First-principles data

MS-PBEl predicts that Li3AlGa2O6 (P-31m) has a volume of the conventional unit cell of 107.4 Å³ and a number of formula units Z of 1.
DFT (PBEsol) predicts that monoclinic Cd4 S1 Te3 (Cm) has a volume of the conventional unit cell (16 atoms) of 508.6 Å³.
r2SCAN meta-GGA gives tetragonal Mg1 Pd6 Ti1 (P4/mmm) a volume of the conventional unit cell (Z = 1) of 119.8 Å³ and a volume per atom of 14.97 Å³.
PET-OMAD-S (machine-learned potential) gives hexagonal Al1 Sc3 (P63/mmc) a volume of the conventional unit cell (8 atoms) of 167.9 Å³.
optB86b-vdW gives AlN (F-43m) a volume of the conventional unit cell of 84.57 Å³ and a number of formula units Z of 4.
DFT-LDA predicts that tetragonal Co1 In1 Sc1 Ti1 (P4mm) has a volume of the conventional unit cell (Z = 1) of 65.25 Å³ and a volume per atom of 16.31 Å³.
HSE06+D3 gives ZrS2 (P-3m1) a volume of the conventional unit cell of 64.14 Å³ and a number of formula units Z of 1.
SevenNet-l3i5+D3(BJ) (machine-learned potential) predicts that antiferrodistortive strontium titanium trioxide has a volume of the conventional unit cell (20 atoms) of 239.9 Å³.
r2SCAN meta-GGA predicts that beta-Ca2SiO4 (P21/c) has a volume of the conventional unit cell of 343.3 Å³ and a number of atoms in the cell of 28.
r2SCAN meta-GGA predicts that orthorhombic As3 Li1 Si2 (Cmc21) has a volume of the conventional unit cell of 520.1 Å³, a number of atoms in the cell of 24 and a volume per atom of 21.67 Å³.
PET-MAD-S 1.6+D3(BJ) (machine-learned potential) predicts that rhombohedral Ir1 Rb1 S2 (R-3m) has a volume of the conventional unit cell (hexagonal axes, 12 atoms) of 248.8 Å³.
r2SCAN+D4 gives orpiment (As2S3) (P21/c) a volume of the conventional unit cell (20 atoms) of 479.2 Å³ and a volume per atom of 23.96 Å³.
r2SCAN meta-GGA gives trigonal Hf1 Li2 N2 (P-3m1) a volume of the conventional unit cell of 49.14 Å³ and a number of atoms in the cell of 5.
r2SCAN+U predicts that monoclinic F8 V2 Zr1 (C2/m) has a volume of the conventional unit cell of 291.7 Å³ and a number of formula units Z of 2.
mBEEF gives orthorhombic Al1 Fe1 O3 (Amm2) (remark: not the ground state; doubtful) a volume of the conventional unit cell of 107.8 Å³ and a number of atoms in the cell of 10.
DFT (PBEsol) gives Zn2Hg2STe3 (Cm) a volume of the conventional unit cell of 463.0 Å³ and a number of formula units Z of 2.
PET-OMAD-S (machine-learned potential) predicts that ZrSi5C3Ge3 (P3m1) has a volume of the conventional unit cell (Z = 1) of 193.5 Å³.
DFT (PBEsol) gives orthorhombic Au2 P1 Sb1 Sn1 (Amm2) a volume of the conventional unit cell (Z = 4) of 497.8 Å³.
r2SCAN meta-GGA predicts that orthorhombic Ge2 La3 Nb2 (Cmmm) has a volume of the conventional unit cell (Z = 12) of 2192 Å³.
PET-OMAD-S (machine-learned potential) predicts that tetragonal Mg1 N2 (I4/mmm) has a volume of the conventional unit cell of 57.69 Å³ and a number of formula units Z of 2.
r2SCAN meta-GGA gives rhombohedral O9 Ra3 Sc4 (R-3m) a volume of the conventional unit cell (hexagonal axes, 48 atoms) of 712.8 Å³ and a volume per atom of 14.85 Å³.
DFT-LDA gives chalcopyrite silver selenogallate a volume of the conventional unit cell of 380.4 Å³, a number of formula units Z of 4 and a volume per atom of 23.78 Å³.
LDA+U predicts that tetragonal lead zirconate titanate 50/50 (I4/m) has a volume of the conventional unit cell (20 atoms) of 256.0 Å³ and a volume per atom of 12.80 Å³.
LAK gives orthorhombic hafnium germanate (Cmmm) a volume of the conventional unit cell of 133.5 Å³ and a number of atoms in the cell of 12.
r2SCAN meta-GGA gives chalcopyrite GaAlP2 a volume of the conventional unit cell of 326.6 Å³, a number of atoms in the cell of 16 and a volume per atom of 20.41 Å³.
r2SCAN meta-GGA gives cubic C8 Ta1 Ti7 (Fm-3m) a volume of the conventional unit cell of 656.6 Å³, a number of formula units Z of 4 and a volume per atom of 10.26 Å³.
r2SCAN meta-GGA gives tetragonal Ge2 Hf1 Ni1 (P4/nmm) a volume of the conventional unit cell (8 atoms) of 126.3 Å³.
DFT (PBE) predicts that tetragonal Cd1 Mg1 S8 Zn6 (P-42m) has a volume of the conventional unit cell of 339.5 Å³ and a number of atoms in the cell of 16.
r2SCAN meta-GGA gives hexagonal Dy1 Pt1 Sn1 (P-62m) a volume of the conventional unit cell (9 atoms) of 193.4 Å³.
DFT (PBEsol) gives rhombohedral In2 N3 Ti5 (R-3m) a volume of the conventional unit cell (hexagonal axes) of 392.0 Å³, a number of formula units Z of 3 and a volume per atom of 13.07 Å³.
PET-OMat-S (machine-learned potential) predicts that skutterudite iridium triphosphide (Im-3) has a volume of the conventional unit cell (32 atoms) of 526.5 Å³ and a volume per atom of 16.45 Å³.
PET-OMat-S (machine-learned potential) gives AuPd2Sn (P3m1) a volume of the conventional unit cell (4 atoms) of 74.31 Å³ and a volume per atom of 18.58 Å³.